{"formula": "Fe₂Sc₃Si₄", "sg": "C2/m, #12", "xc": "r2SCAN meta-GGA", "electrons per atom (filled shells, Sc 3d)": 2.0, "band centre from the Fermi level (filled shells, Sc 3d) [eV]": -2.23, "electrons per atom (filled shells, Fe 3d)": 7.0, "band centre from the Fermi level (filled shells, Fe 3d) [eV]": -2.17, "electrons per atom (filled shells, Si 3p)": 3.1, "band centre from the Fermi level (filled shells, Si 3p) [eV]": -3.45}
{"formula": "AlCrGa₂S₆", "sg": "C2/c, #15", "xc": "r2SCAN meta-GGA", "electrons per atom (filled shells, S 3p)": 4.7, "band centre from the valence band top (filled shells, S 3p) [eV]": -2.96}
{"formula": "Ca₃MnO₄", "sg": "Pmmm, #47", "xc": "r²SCAN+U", "electrons per atom (filled shells, Mn 3d)": 5.2, "band centre from the valence band top (filled shells, Mn 3d) [eV]": -2.65, "electrons per atom (filled shells, O 2p)": 5.4, "band centre from the valence band top (filled shells, O 2p) [eV]": -2.32}
{"formula": "CFe₂Hf₂Si₂", "sg": "C2/m, #12", "xc": "r2SCAN meta-GGA", "electrons per atom (filled shells, C 2p)": 3.2, "band centre from the Fermi level (filled shells, C 2p) [eV]": -4.91}
{"formula": "khibinskite (K₂O₇Si₂Zr)", "xc": "r2SCAN meta-GGA", "electrons per atom (filled shells, K 3p)": 6.0, "band centre from the valence band top (filled shells, K 3p) [eV]": -11.59, "electrons per atom (filled shells, Zr 4d)": 1.8, "band centre from the valence band top (filled shells, Zr 4d) [eV]": -3.28, "electrons per atom (filled shells, Si 3p)": 0.9, "band centre from the valence band top (filled shells, Si 3p) [eV]": -3.94}
{"formula": "Ca₆HN₆V₂", "sg": "R3̄, #148", "xc": "r2SCAN meta-GGA", "electrons per atom (filled shells, V 3d)": 3.4, "band centre from the valence band top (filled shells, V 3d) [eV]": -3.50, "electrons per atom (filled shells, N 2p)": 4.6, "band centre from the valence band top (filled shells, N 2p) [eV]": -3.61, "electrons per atom (filled shells, H 1s)": 1.6, "band centre from the valence band top (filled shells, H 1s) [eV]": -4.39}
{"formula": "LaAlMoO6", "sg": "P312", "xc": "r2SCAN meta-GGA", "electrons per atom (filled shells, La 5d)": 1.0, "band centre from the valence band top (filled shells, La 5d) [eV]": -2.58, "electrons per atom (filled shells, La 4f)": 0.2, "band centre from the valence band top (filled shells, La 4f) [eV]": -1.41, "electrons per atom (filled shells, Al 3p)": 0.6, "band centre from the valence band top (filled shells, Al 3p) [eV]": -3.52}
{"formula": "CaCuP", "sg": "I4₁md, #109", "xc": "r2SCAN meta-GGA", "electrons per atom (filled shells, Cu 3d)": 9.8, "band centre from the Fermi level (filled shells, Cu 3d) [eV]": -3.44, "electrons per atom (filled shells, P 3p)": 4.7, "band centre from the Fermi level (filled shells, P 3p) [eV]": -3.12}
{"formula": "Nb2AuAl3", "sg": "P63/mmc", "xc": "r2SCAN meta-GGA", "electrons per atom (filled shells, Nb 4d)": 4.4, "band centre from the Fermi level (filled shells, Nb 4d) [eV]": -1.89, "electrons per atom (filled shells, Au 5d)": 9.5, "band centre from the Fermi level (filled shells, Au 5d) [eV]": -6.30, "electrons per atom (filled shells, Al 3p)": 2.4, "band centre from the Fermi level (filled shells, Al 3p) [eV]": -3.96}
{"formula": "InO₃Rh perovskite", "xc": "r2SCAN meta-GGA", "electrons per atom (filled shells, O 2p)": 4.9, "band centre from the valence band top (filled shells, O 2p) [eV]": -4.46}
{"formula": "C6H6NBr", "sg": "P21/m", "xc": "r²SCAN+rVV10", "electrons per atom (filled shells, C 2p)": 2.8, "band centre from the valence band top (filled shells, C 2p) [eV]": -4.51, "electrons per atom (filled shells, H 1s)": 0.7, "band centre from the valence band top (filled shells, H 1s) [eV]": -5.26, "electrons per atom (filled shells, N 2p)": 3.6, "band centre from the valence band top (filled shells, N 2p) [eV]": -3.50}
{"formula": "F₂OSb₄Sr₈", "sg": "I4/mmm, #139", "xc": "r²SCAN+rVV10", "electrons per atom (filled shells, Sb 5s)": 1.8, "band centre from the valence band top (filled shells, Sb 5s) [eV]": -8.08, "electrons per atom (filled shells, Sb 5p)": 5.0, "band centre from the valence band top (filled shells, Sb 5p) [eV]": -1.14, "electrons per atom (filled shells, O 2p)": 5.4, "band centre from the valence band top (filled shells, O 2p) [eV]": -3.11}
{"formula": "AuHfNiRh", "sg": "Pmmm, #47", "xc": "r2SCAN meta-GGA", "electrons per atom (filled shells, Au 5d)": 9.5, "band centre from the Fermi level (filled shells, Au 5d) [eV]": -6.12}
{"formula": "Li4SnSiO6", "sg": "C2", "xc": "r2SCAN meta-GGA", "electrons per atom (filled shells, Sn 5s)": 0.6, "band centre from the valence band top (filled shells, Sn 5s) [eV]": -6.22, "electrons per atom (filled shells, Sn 5p)": 0.9, "band centre from the valence band top (filled shells, Sn 5p) [eV]": -3.77, "electrons per atom (filled shells, Si 3p)": 0.9, "band centre from the valence band top (filled shells, Si 3p) [eV]": -4.22}
{"formula": "As₂NbSc", "sg": "R3m, #160", "xc": "r2SCAN meta-GGA", "electrons per atom (filled shells, As 4p)": 3.8, "band centre from the Fermi level (filled shells, As 4p) [eV]": -3.81}
{"formula": "Ba₃O₈Sb₂", "sg": "R3̄m, #166", "xc": "r2SCAN meta-GGA", "electrons per atom (filled shells, O 2p)": 5.2, "band centre from the valence band top (filled shells, O 2p) [eV]": -1.25}
{"formula": "O₁₁Tb₂Te₄", "sg": "C2/c, #15", "xc": "r2SCAN meta-GGA", "electrons per atom (filled shells, O 2p)": 5.0, "band centre from the valence band top (filled shells, O 2p) [eV]": -2.61}
{"formula": "PdScSn", "sg": "P6̄2c, #190", "xc": "r2SCAN meta-GGA", "electrons per atom (filled shells, Sc 3d)": 1.8, "band centre from the Fermi level (filled shells, Sc 3d) [eV]": -2.16, "electrons per atom (filled shells, Pd 4d)": 9.3, "band centre from the Fermi level (filled shells, Pd 4d) [eV]": -3.76, "electrons per atom (filled shells, Sn 5s)": 1.4, "band centre from the Fermi level (filled shells, Sn 5s) [eV]": -8.01}
{"formula": "La2Cu5Ge3", "sg": "Ibam", "xc": "r2SCAN meta-GGA", "electrons per atom (filled shells, La 5d)": 2.3, "band centre from the Fermi level (filled shells, La 5d) [eV]": -2.47, "electrons per atom (filled shells, La 4f)": 0.2, "band centre from the Fermi level (filled shells, La 4f) [eV]": -1.89, "electrons per atom (filled shells, Cu 3d)": 9.7, "band centre from the Fermi level (filled shells, Cu 3d) [eV]": -3.12}
{"formula": "HfTi2InC", "sg": "P4/mmm", "xc": "r2SCAN meta-GGA", "electrons per atom (filled shells, Hf 5d)": 3.1, "band centre from the Fermi level (filled shells, Hf 5d) [eV]": -2.78, "electrons per atom (filled shells, Ti 3d)": 2.8, "band centre from the Fermi level (filled shells, Ti 3d) [eV]": -2.03, "electrons per atom (filled shells, In 5s)": 1.1, "band centre from the Fermi level (filled shells, In 5s) [eV]": -6.68}
{"formula": "LaAg3Au", "sg": "I4mm", "xc": "r2SCAN meta-GGA", "electrons per atom (filled shells, Au 5d)": 9.6, "band centre from the Fermi level (filled shells, Au 5d) [eV]": -4.94}
{"formula": "LaCmO₂Cl₂", "sg": "P4mm, #99", "xc": "r2SCAN meta-GGA", "electrons per atom (filled shells, La 5d)": 1.2, "band centre from the valence band top (filled shells, La 5d) [eV]": -2.53, "electrons per atom (filled shells, La 4f)": 0.2, "band centre from the valence band top (filled shells, La 4f) [eV]": -1.55, "electrons per atom (filled shells, Cm 6d)": 1.2, "band centre from the valence band top (filled shells, Cm 6d) [eV]": -2.49}
{"formula": "Y3Pd2Sn4", "sg": "C2/m", "xc": "r2SCAN meta-GGA", "electrons per atom (filled shells, Y 4d)": 2.1, "band centre from the Fermi level (filled shells, Y 4d) [eV]": -2.40, "electrons per atom (filled shells, Pd 4d)": 9.3, "band centre from the Fermi level (filled shells, Pd 4d) [eV]": -3.40, "electrons per atom (filled shells, Sn 5s)": 1.3, "band centre from the Fermi level (filled shells, Sn 5s) [eV]": -7.89}
{"formula": "CaSi₃SrZn", "sg": "Fmmm, #69", "xc": "r2SCAN meta-GGA", "electrons per atom (filled shells, Zn 3d)": 9.9, "band centre from the Fermi level (filled shells, Zn 3d) [eV]": -8.20, "electrons per atom (filled shells, Si 3p)": 3.6, "band centre from the Fermi level (filled shells, Si 3p) [eV]": -3.49}
{"formula": "CsLuS₂", "sg": "R3̄m, #166", "xc": "r²SCAN+rVV10", "electrons per atom (filled shells, Cs 5p)": 5.9, "band centre from the valence band top (filled shells, Cs 5p) [eV]": -8.25, "electrons per atom (filled shells, Lu 5d)": 1.8, "electrons per atom (filled shells, Lu 4f)": 14, "band centre from the valence band top (filled shells, Lu 4f) [eV]": -3.57, "electrons per atom (filled shells, S 3p)": 4.9}
{"formula": "CaF₉Fe₃", "sg": "P2₁/m, #11", "xc": "r²SCAN+U", "electrons per atom (filled shells, Fe 3d)": 5.9, "band centre from the valence band top (filled shells, Fe 3d) [eV]": -4.66, "electrons per atom (filled shells, F 2p)": 5.7, "band centre from the valence band top (filled shells, F 2p) [eV]": -5.23}
{"formula": "La2RhZn", "sg": "P21/m", "xc": "r2SCAN meta-GGA", "electrons per atom (filled shells, La 5d)": 2.3, "band centre from the Fermi level (filled shells, La 5d) [eV]": -1.76, "electrons per atom (filled shells, La 4f)": 0.2, "band centre from the Fermi level (filled shells, La 4f) [eV]": -1.67, "electrons per atom (filled shells, Rh 4d)": 8.4, "band centre from the Fermi level (filled shells, Rh 4d) [eV]": -2.47}
{"formula": "C₂H₅IN₆PbS", "sg": "P2₁/c, #14", "xc": "r²SCAN+rVV10", "electrons per atom (filled shells, I 5p)": 5.5, "band centre from the valence band top (filled shells, I 5p) [eV]": -1.40}
{"formula": "Ni₃PdSi₄", "sg": "P2₁/m, #11", "xc": "r2SCAN meta-GGA", "electrons per atom (filled shells, Ni 3d)": 8.9, "band centre from the Fermi level (filled shells, Ni 3d) [eV]": -3.00, "electrons per atom (filled shells, Pd 4d)": 9.2, "band centre from the Fermi level (filled shells, Pd 4d) [eV]": -4.88, "electrons per atom (filled shells, Si 3p)": 2.8, "band centre from the Fermi level (filled shells, Si 3p) [eV]": -4.65}
{"formula": "Mg₂Sb₂Y", "sg": "P3̄m1, #164", "xc": "r²SCAN+rVV10", "electrons per atom (filled shells, Y 4d)": 2.3, "band centre from the Fermi level (filled shells, Y 4d) [eV]": -2.92, "electrons per atom (filled shells, Sb 5s)": 1.7, "band centre from the Fermi level (filled shells, Sb 5s) [eV]": -10.64, "electrons per atom (filled shells, Sb 5p)": 4.5, "band centre from the Fermi level (filled shells, Sb 5p) [eV]": -3.76}
{"formula": "LaSc₇", "sg": "Fm3̄m, #225", "xc": "r2SCAN meta-GGA", "electrons per atom (filled shells, La 5d)": 3.2, "band centre from the Fermi level (filled shells, La 5d) [eV]": -1.11, "electrons per atom (filled shells, La 4f)": 0.1, "band centre from the Fermi level (filled shells, La 4f) [eV]": -0.40, "electrons per atom (filled shells, Sc 3d)": 1.8, "band centre from the Fermi level (filled shells, Sc 3d) [eV]": -0.80}
{"formula": "BaMg₆Sr", "sg": "Amm2, #38", "xc": "r2SCAN meta-GGA", "electrons per atom (filled shells, Ba 5p)": 6.0, "band centre from the Fermi level (filled shells, Ba 5p) [eV]": -13.85}